DFT results

At the r²SCAN level, LaRhP in P63/mmc shows an energy above the convex hull of 20 meV/atom, a cohesive energy per atom of 5.63 eV/atom, a N(E_F) of 0.77 per eV per atom, a γ_band of 5.49 mJ/(mol K²) and a volumetric mass density of 7.31 g/cc.
At the r²SCAN level, ZrZn2F8 in C2/m shows an entropy of lattice vibrations at 50 K of 24 J/(mol K), an entropy of lattice vibrations at 100 K of 82 J/(mol K), an entropy of lattice vibrations at 200 K of 196 J/(mol K), an entropy of lattice vibrations at 298 K of 283 J/(mol K), an entropy of lattice vibrations at 600 K of 459 J/(mol K) and an entropy of lattice vibrations at 1000 K of 595 J/(mol K).
According to r²SCAN, ZnGeF6 in R-3 has a constant-volume heat capacity at 50 K of 27.2 J/(mol K), a constant-volume heat capacity at 100 K of 72.8 J/(mol K), a constant-volume heat capacity at 200 K of 132.0 J/(mol K), a constant-volume heat capacity at 298 K of 160.8 J/(mol K), a constant-volume heat capacity at 600 K of 188.0 J/(mol K) and a constant-volume heat capacity at 1000 K of 195.2 J/(mol K).
At the r²SCAN level, Tc2Pu2Ge2C in C2/m shows an energy above the convex hull of 0.0 meV/atom, a cohesive energy per atom of 5.41 eV/atom, a N(E_F) of 0.79 per eV per atom, a γ_band of 12.95 mJ/(mol K²), a volumetric mass density of 11 g/cc and a formation enthalpy with spin-orbit coupling of -0.498 eV/atom.